We ran PBEsol on Y4Hf3 (No. 139) and found that its conventional cell volume is 367.2 Å³ and its number of atoms in the cell is 14.